Au2 Ga1 Mg3 Y3 (No. 189); r2SCAN meta-GGA; colour CIELAB (L*) 82; colour CIELAB (a*) 1; colour CIELAB (b*) 1; colour CIELAB (C*) 1